DFT results

According to HSE06+D3(BJ), W₃VSe₇Te [P3m1, trigonal] has a net magnetic moment μ of 0.08 μB/atom.

According to GGA-PBEsol, Cd₆GdLa [P6̄m2, hexagonal] has a net magnetic moment μ of 0.91 μB/atom.

At the GGA-PBEsol level, RhTi₃Hf₂Sb₃ [P6₃/mcm, hexagonal] shows a net magnetic moment μ of 0.00 μB/atom.

At the r2SCAN+rVV10 level, VPS₄ [C2/m, monoclinic] shows a net magnetic moment μ of 0.00 μB/atom.

At the r²SCAN level, Ca5Ga2As6 [Pbam] shows a net magnetic moment μ of 0.00 μB/atom.

According to PBEsol+SOC, ZnAg₂Ti₄Mg [R3̄m, rhombohedral] has a net magnetic moment μ of 0.26 μB/atom.

According to r2SCAN+rVV10, ScLiTe₂ [P3̄m1, trigonal] has a net magnetic moment μ of 0.00 μB/atom.

According to r2SCAN+U, CrNa₄SbO₆ [C2, monoclinic] has a net magnetic moment μ of 0.00 μB/atom.

At the r²SCAN level, PtNi [R3̄m, rhombohedral] shows a net magnetic moment μ of 0.57 μB/atom. Experiment gives PtNi (disordered, Fm-3m) a saturation moment per atom of 0.25 μB (disordered, vibrating sample magnetometer).

At the r2SCAN+U level, Mo₃FrO₈ [P3̄m1, trigonal] shows a net magnetic moment μ of 0.00 μB/atom.

According to r2SCAN+rVV10, Zr5As2Te4 [R-3m] has a net magnetic moment μ of 0.00 μB/atom.

At the HSEsol level, Ru₂USi₂ [I4/mmm, tetragonal] shows a net magnetic moment μ of 0.52 μB/atom.